First-principles data

compound & symmetry & theory & result \\
\hline
CuAl2O4 & I41/amd & Boltzmann equation in r2SCAN+U & proportion of κ$_{lat}$ due to intermode phonon tunnelling at 300 K (Boltzmann transport, r²SCAN+U) 12.00 %; mean relative phonon linewidth at 300 K (BTE, r2SCAN+U) 2.42 % \\
Mn$_3$Nb$_6$O$_{11}$ & #164 & Boltzmann equation in r2SCAN+U & proportion of κ$_{lat}$ due to intermode phonon tunnelling at 300 K (Boltzmann transport, r²SCAN+U) 2.51 %; mode-averaged phonon linewidth normalized by frequency at 300 K in r2SCAN with a Hubbard U correction 1.1 % \\